Computed values

Pd4Cd3Ag2 (Immm) by PBEsol => D(E) averaged from about 0.2 eV below to about 0.2 eV above E_F 0.326 states/eV per atom